Sr₃Ac₂UP₆ in C2/m / r2SCAN+rVV10 / energy separation ΔE to the next valence band: 0.16 eV
CuBe2GaTe4 in I-42m, temperature: 300 / Boltzmann equation in PET-MAD, on a structure that the potential relaxed and DFT didn't / κC/(κP + κC) at 300 K (phonon BTE, ML potential): 0.40 % / 4ph share of the total scattering rate of heat-carrying phonons at 300 K (phonon BTE with an ML potential): 12.0 % / Λ50 at 300 K (phonon BTE, MLIP): 180.9 nm / phonon thermal conductivity along a at 300 K from the BTE with MLIP force constants: 18.93 W/m·K / b-axis lattice thermal conductivity at 300 K (machine-learned interatomic potential, phonon BTE): 18.93 W/m·K / lattice thermal conductivity along the c axis at 300 K (BTE, MLIP): 15.94 W/m·K
Al₂S₂IBr in Cm / r2SCAN+rVV10 / energy above the hull (EAH): 35 meV/atom / cohesive energy: 3.88 eV per atom / D_calc: 3.19 g/cc / formation enthalpy with spin-orbit coupling: -1.111 eV per atom
Y₂ScRh₃ in P4/mmm / DFT-r2SCAN / volume per atom: 18.8 Å^3/atom
Sr₃Lu₄O₉ in R32 / DFT-r2SCAN (remark: has imaginary modes) / ε∞: 3.75 / refractive index n: 1.94 / birefringence δ: 0.034 / below-gap reflectance: 0.102 / electronic polarizability volume: 28.0 Å³ per formula unit / maximum polar LO phonon wavenumber: 680 cm-1
RbAuTe in Pmma / r2SCAN + spin-orbit coupling (remark: The undoped crystal's own electrons and holes change the coefficient by 10 μV/K or more up to 10¹⁸ per cm³ at 900 K, and the second set's often at heavier doping and lower temperature too. Those values hang on the gap, and on giving electrons and holes the same relaxation time. r2SCAN usually makes a gap too narrow. HSE06 gives these bands a gap of 1.40 eV) / intrinsic conductivity per unit relaxation time (σ/τ) at T = 600 K: 0.00021 ×10¹⁸ per Ω m s / intrinsic conductivity per unit relaxation time (σ/τ) at T = 900 K: 0.012 ×10¹⁸ per Ω m s
paralstonite barium calcium carbonate, O vacancy (V_O), site 6g at 0.19 0.51 0.64 / DFT-HSE06 (remark: further charges may be stable) / (+2/+1) CTL above the VBM: 1.78 eV / (+2/+1) CTL below the CBM: 4.32 eV / (+1/0) CTL above the VBM: 2.44 eV / (+1/0) CTL below the CBM: 3.66 eV
C16H12Cd3N2O16 in P-1 / r2SCAN+rVV10 / energy above the hull (EAH): 140 meV/atom / cohesive energy: 5.09 eV per atom / D_calc: 2.79 g/cc
Ca2HfZrO6 in P21/c, holes / r2SCAN + spin-orbit coupling / Seebeck coefficient S at T = 900 K and doping concentration 1e+18 cm⁻³: 872 uV/K / Seebeck coefficient S at T = 900 K and doping concentration 1e+19 cm⁻³: 674 uV/K / Seebeck coefficient S at T = 900 K and doping concentration 1e+20 cm⁻³: 476 uV/K / Seebeck coefficient S at T = 900 K and doping concentration 1e+21 cm⁻³: 286 uV/K
Er₃Si₅ on a BeTe(110) substrate / DFT-r2SCAN / interface energy: -0.0198 J m⁻²
CuBi₂PtO₆ in R3 / DFT-r2SCAN / net magnetic moment μ: 0.10 μ_B/atom
KScP₂Se₇ in C2 / r2SCAN+rVV10 / volume per atom: 28.5 Å^3/atom
K₃ScTa₂O₈ in P3̄m1 / DFT-r2SCAN / mh* (ab plane): 3.2 m0 / c-axis hole effective mass: 3.6 m0
Hf₃ZrS₇Te in Pm, neutral antisite Zr on the Hf sublattice (Zr_Hf) (next to 4 S), 24-atom cell, from the pure elements / r2SCAN+D3(BJ) / defect formation energy: -0.04 eV
Li4CrNbTe2O12 in P1 / DFT-r2SCAN / calculated SOC-corrected band gap: 1.26 eV
Am₂BrF₄ in R3̄m / DFT-r2SCAN / formation energy per atom: -3.65 eV per atom
CaMg₅As₄ in P3̄m1 / PET-MAD-S 1.6 (machine-learned potential) / bulk modulus K: 54 GPa
Nb₅Mo in Cmmm / TM / average DOS within approximately ±0.2 eV of the Fermi level: 1.262 states/eV per atom
Ca2CrRuO6 in P21/c / r2SCAN+U / effective valence band density of states (300 K): 5e+20 cm^-3 / separation of the two highest valence bands in the VBM spin channel: 0.00 eV / splitting between the highest spin-up and highest spin-down valence states: 0.10 eV
Ca₂Sc₂Bi₂P in I4/mmm / r2SCAN+rVV10 / unscreened plasma energy of the conduction electrons: 2.29 eV / lowest principal unscreened plasma frequency: 0.90 eV / energy of the lowest plasmon mode: 13.52 eV / percentage of solar radiation absorbed by an opaque slab: 61 % / fraction of daylight transmitted by a 10-nm-thick film: 37 % / hyperbolic bandwidth: 0.20 eV
RbSmO2 in R-3m, -1.5% uniaxial strain along [0001] / DFT-HSE06 / net magnetic moment μ: 1.25 μ_B/atom
Zr₄AuGa in P4/mcc / DFT-r2SCAN / ε2^inter(3 eV): 11 / ε2^inter(5 eV): 7.8
LaCr6S8 in R-3 / DFT-r2SCAN / Vzz(La): -11.7 ×10²¹ V/m² / asymmetry parameter of the electric field gradient at La: 0.08 / magnitude of the La quadrupole coupling constant: 58.2 MHz / position of the highest-frequency peak in the lanthanum NQR spectrum: 12.5 MHz / Vzz(Cr): -2.43 ×10²¹ V/m² / asymmetry parameter of the electric field gradient at Cr: 0.24
SrCaCu₄O₆ in Pmm2 / MACE-MPA-0 (machine-learned potential) / volume per atom: 13.2 Å^3/atom